Computed values

Within HSE06, Sc4IrZn3 (P4/mmm) is found to have an electronic density of states near the Fermi level (within about 0.4 eV) of 0.464 states/eV per atom. La$_{4}$P$_{2}$SeBr (P2/m) was studied in r2SCAN+rVV10, where its width of the energy range where the principal components of Re ε differ in sign equals 0.07 eV and its average interband contribution to Im(ε) in the 800–2500 nm range equals 13. Sr$_{2}$WN$_{3}$ (P$\bar{1}$) was studied in HSE06+SOC, where its thermopower of the undoped material at 900 K assuming DOS-proportional scattering equals -972 uV/K. CaRh$_{6}$Bi$_{4}$ (P$\bar{6}$m2) was studied in r2SCAN, where its absorption cross section per unit volume of a small sphere in water from 400 to 700 nm equals 16 μm²/μm³ and its absorption cross section per unit volume of a small sphere in water from 700 to 1350 nm equals 4.8 μm²/μm³. C$_{17}$H$_{38}$N$_{4}$O$_{3}$ (P1) was studied in r2SCAN+rVV10, where its C$_{11}$ equals 15.6 GPa, its C$_{12}$ equals 5.9 GPa, its C$_{13}$ equals 6.9 GPa, its C$_{22}$ equals 15.9 GPa, its C$_{23}$ equals 6.6 GPa and its C$_{33}$ equals 19.0 GPa. Within r2SCAN, Ba$_{4}$N$_{2}$HI (R$\bar{3}$m) is found to have a hole effective mass m$_{h}$* harmonically averaged over directions of 1.401 m₀. Within r2SCAN, Li$_{4}$RhH$_{4}$ (I4/m) is found to have an unscreened plasma frequency of 4.01 eV, an rms Fermi velocity ⟨v_F²⟩^(1/2) of 6.60 ×10⁵ m/s, a ρ$_{0λ}$ product of 20.5 ×10⁻¹⁶ Ω m², a lowest free-carrier plasma energy of 3.46 eV, a Drude plasma energy (maximum over directions) of 4.93 eV and an electrical resistivity times electron mean free path (ρ·λ) for transport along the best axis of 14.9 ×10⁻¹⁶ Ω m². Within r2SCAN, Ca$_{3}$Ni$_{2}$Zn$_{2}$P$_{4}$ (P$\bar{3}$m1) is found to have an average volume per atom of 18.2 Å3/atom. NaTi$_{2}$(P$_{2}$O$_{7}$)$_{2}$ (P1) was studied in HSE06, where its theoretical smallest direct band-gap energy E$_{g}$,dir equals 1.81 eV. Within HSE06+SOC, Sr2Ag2ZrS5 (C2/m) is found to have an intrinsic Seebeck coefficient along the direction of highest electrical conductivity at 600 K of -280 uV/K, an intrinsic Seebeck coefficient along the direction of highest electrical conductivity at 900 K of -303 uV/K, a Seebeck coefficient α without doping (second most conductive axis, T = 600 K) of 353 uV/K, a Seebeck coefficient α without doping (second most conductive axis, T = 900 K) of 222 uV/K, an intrinsic thermopower along the third most conductive direction at 600 K of 91 uV/K and an intrinsic thermopower along the third most conductive direction at 900 K of 141 uV/K. Within PET-MAD-S 1.6 (machine-learned potential), TaPt5 (Cmmm) (at 4 GPa) is found to have a min. optical phonon freq. at Γ (imag. as negative) of 91.33 cm^-1. A vacancy of O next to interstitial H in HfSiO4 (I41/amd) was studied in r2SCAN (remark: the atom fills the vacancy), where its (3+/+) level relative to the valence band maximum equals 1.28 eV and its (+/-) level relative to the valence band maximum equals 4.72 eV. Within vdW-DF3-opt2, Ca$_{2}$ScNbO$_{6}$ (R$\bar{3}$) (remark: without LO-TO splitting) is found to have a highest optical phonon frequency at Γ of 797 cm^-1. Within r2SCANh, Rb$_{2}$Ti$_{6}$O$_{13}$ (C2/m) is found to have a theoretical E$_{gap}$ of 4.07 eV. LiLa2AsO6 (C2/m) was studied in r2SCAN, where its distance to the convex hull equals 2 meV/atom, its cohesive energy equals 5.78 eV/atom and its crystallographic density D$_{x}$ equals 6.63 g/cm³. Li$_{3}$TiF$_{8}$ (Cmcm) was studied in r2SCAN, where its titanium 3d occupation number per atom equals 1.7, its centroid of the occupied Ti 3d PDOS (E$_{VBM}$ = 0) equals -2.73 eV, its fluorine 2p occupation number per atom equals 5.6 and its centroid of the occupied F 2p PDOS (E$_{VBM}$ = 0) equals -1.46 eV.